Calculated properties

| formula | space group | functional | remark | result |
|---|---|---|---|---|
| K<sub>2</sub>Na<sub>3</sub>NiO<sub>4</sub> | Pmn2<sub>1</sub> | PBE+U | - | magnetic moment 0.00 μB/formula unit |
| half-Heusler MnPtSb | - | r2SCAN | - | total magnetic moment per formula unit 4.15 μB |
| BiNaO<sub>2</sub> | P-3m1 | r2SCAN | - | total spin moment 0.00 μB per formula unit |
| ErAlO3 | R-3c | r2SCANh | another spin order may be lower | total spin moment per formula unit 3.0 μB |
| F<sub>4</sub>Li<sub>3</sub>Na | I4/mmm | r2SCAN+U | - | magnetic moment per formula unit 0.00 μB |
| NH<sub>4</sub>C<sub>4</sub>H<sub>4</sub>(CH<sub>2</sub>O<sub>2</sub>N) | P-1 | r2SCAN+rVV10 | - | net magnetic moment 0.00 μB/formula unit |
| CoCuGe<sub>4</sub>Mn<sub>2</sub>Y<sub>2</sub> | C222 | optB88-vdW | another spin order may be lower | magnetic moment per formula unit 6.93 μB |
| CHfN<sub>3</sub>Ti<sub>3</sub> | R3m | r2SCAN | - | magnetic moment per formula unit 0.00 μB |
| MnO<sub>6</sub>Pb<sub>2</sub>Ti | P4/mmm | PBE+U | another spin order may be lower | total moment μ<sub>tot</sub> 3.13 μB per formula unit |
| Be<sub>2</sub>H<sub>3</sub>NTe<sub>2</sub> | Cmc2<sub>1</sub> | r2SCAN+rVV10 | - | total spin moment 0.00 μB per formula unit |
| Al<sub>2</sub>CoGeMn<sub>2</sub> | P4/mmm | r2SCAN | - | magnetic moment 0.00 μB/formula unit |
| CoScZnZr | P4mm | r2SCAN | other calculations of this phase find no net moment | magnetic moment 0.84 μB per formula unit |
| CsTiVF6 | F-43m | r2SCAN | - | magnetic moment 0.00 μB per formula unit |
| Co<sub>2</sub>GeNi<sub>2</sub>Si | P3m1 | PBE | - | magnetic moment 0.00 μB per formula unit |
| F<sub>6</sub>GaMgNa<sub>2</sub> | R-3 | r2SCAN+U | - | total spin moment 0.00 μB per formula unit |
| CuGaMn<sub>2</sub>N | P4/mmm | HSE06 | not the ground state | total spin moment 7.22 μB per formula unit |